Computed values

SnSe:Na ([Na] = 10^19.9 cm⁻³, growth temperature 660 °C, anion share 1) was studied in HSE (33% exact exchange), where its acceptor level equals 0.00300 eV.
Within HSE (25% exact exchange in Si, 33% in Ge), Ge–45% Si alloy grown at 600 °C with Ga and Sn concentrations of 10^19.5 and 10^20 cm⁻³ respectively is found to have an acceptor level of 0.0285 eV.
a solid solution of 40 mol% WSe₂ in MoSe₂, Nb-doped at a level of 10^20.5 cm⁻³, after growth at 1100 °C with anion share 0.65 was studied in HSE06 with charged-cell correction, where its acceptor level equals 0.146 eV.
Within VASP (PBEsol), beryllium-doped diamond (C) with [Be] = 10^19.3 cm⁻³ grown at 1700 °C is found to have an acceptor level of 0.874 eV.
silicon containing 10^20.25 gallium atoms per cm³, grown in a 10^0 bar hydrogen atmosphere at 1200 °C and then heat-treated at 725 °C was studied in HSE (25% exact exchange in Si, 33% in Ge), where its acceptor level equals 0.0513 eV.
GaN, doped with 10^15.5 cm⁻³ Mg, grown at 800 °C with anion share 1 and 10^0 bar of hydrogen, annealed at 800 °C was studied in VASP (PBEsol with hybrid band edges) (remark: hydrogen from H2 or its compound with the anion, whichever gives it the lower chemical potential), where its acceptor level equals 0.529 eV.
Within HSE (33% exact exchange) with Kumagai-Oba correction, AlSb, doped with 10^17.55 cm⁻³ Zn, grown at 400 °C with anion share 0.3 is found to have an acceptor level of 0.0337 eV.
Within HSE (25% exact exchange, 33% in cubic BN), BAs grown in a hydrogen ambient (10^−1 bar, 850 °C, anion share 0.5) with Be at a doping level of 10^19.6 cm⁻³ and given a post-growth anneal at 700 °C is found to have an acceptor level of 0.0488 eV.
aluminum-doped 4H-SiC with a doping concentration of 10^19.4 cm⁻³, grown at 2200 °C, an anion share of 0.9 and a hydrogen pressure of 10^−1 bar was studied in HSE06 with charged-cell correction (remark: hydrogen from H2 or its compound with the anion, whichever gives it the lower chemical potential), where its acceptor level equals 0.213 eV.
Within VASP (PBEsol with hybrid band edges), CuGaSe2, doped with 10^15 cm⁻³ Zn, grown at 950 °C with anion share 1 and copper share 1 is found to have an acceptor level of 0.0408 eV, a log10 of the compensating charge per cm³ of 20.54 and a supersaturation of -1.71 eV.
Within HSE with 33% exact exchange, Li-doped CuInSe₂ (10^15.7 cm⁻³) grown at 680 °C with an anion share of 1 and a Cu share of 0.8 is found to have an acceptor level of 0.0386 eV and a supersaturation of -1.16 eV.
Within HSE (33% exact exchange), a solid solution of 5 mol% AlN in GaN, Mg-doped at a level of 10^16.3 cm⁻³, after growth at 1050 °C with anion share 1 is found to have an acceptor level of 0.483 eV.
GeO2, doped with 10^18.5 cm⁻³ Ga, grown at 1100 °C with anion share 1 and 10^0 bar of hydrogen, annealed at 1025 °C was studied in VASP (PBEsol with hybrid band edges) (remark: hydrogen from H2 or its compound with the anion, whichever gives it the lower chemical potential), where its acceptor level equals 0.178 eV.
GaSb grown in a hydrogen ambient (10^−3 bar, 675 °C, anion share 0.85) with Zn at a doping level of 10^20.03 cm⁻³ and given a post-growth anneal at 400 °C was studied in HSE (33% exact exchange) with PBEsol spin-orbit shift, where its acceptor level equals 0.0106 eV.
Within HSE (33% exact exchange) with PBEsol spin-orbit shift, zinc-doped InAs containing 47 mol% GaAs, with a dopant concentration of 10^20.11 cm⁻³, after growth in 10^−1 bar of hydrogen at 900 °C and anion share 0.65 followed by annealing at 400 °C is found to have an acceptor level of 0.0198 eV.
GaAs:Mg ([Mg] = 10^16.2 cm⁻³, growth temperature 900 °C, anion share 0) was studied in our DFT code (r2SCAN), where its acceptor level equals 0.0208 eV and its supersaturation equals -0.926 eV.
Within VASP (PBEsol), AlAs with 40% AlSb, doped with 10^19.1 cm⁻³ Si, grown at 520 °C with anion share 0.5 and 10^−3 bar of hydrogen, annealed at 350 °C is found to have an acceptor level of 0.0809 eV and a supersaturation of 0.317 eV.
Cu2O, doped with 10^18 cm⁻³ Na, grown at 1100 °C with anion share 1 was studied in our DFT code (r2SCAN), where its acceptor level equals 0.145 eV.
ZnO grown in a hydrogen ambient (10^−1 bar, 800 °C, anion share 1) with Li at a doping level of 10^17.8 cm⁻³ and given a post-growth anneal at 750 °C was studied in HSE with 33% exact exchange (remark: hydrogen from H2 or its compound with the anion, whichever gives it the lower chemical potential), where its acceptor level equals 0.499 eV.
germanium doped with 10^20.7 gallium atoms/cm³ and 10^20.1 antimony atoms/cm³ at a growth temperature of 900 °C was studied in VASP (PBEsol), where its acceptor level equals 0.00790 eV and its log10 of the solubility per cm³ equals 21.01.
Within HSE (33% exact exchange) with charged-cell correction, beryllium-doped GaP containing 20 mol% AlP, with a dopant concentration of 10^17.72 cm⁻³, after growth in 10^−1 bar of hydrogen at 1000 °C and anion share 0.45 followed by annealing at 550 °C is found to have an acceptor level of 0.0512 eV.
Within HSE (33% exact exchange) with charged-cell correction, GaAs grown in a hydrogen ambient (10^−1 bar, 1000 °C, anion share 0.73) with Zn at a doping level of 10^20.21 cm⁻³ and given a post-growth anneal at 475 °C is found to have an acceptor level of 0.0236 eV.
Ge:Ga (N_Ga = 10^19.95 cm⁻³, T_growth = 600 °C) was studied in HSE (25% exact exchange in Si, 33% in Ge), where its acceptor level equals 0.00983 eV.
Within HSE (33% exact exchange) with charged-cell correction, GaP grown in a hydrogen ambient (10^−1 bar, 850 °C, anion share 0.3) with Zn at a doping level of 10^16.75 cm⁻³ and given a post-growth anneal at 550 °C is found to have an acceptor level of 0.0474 eV.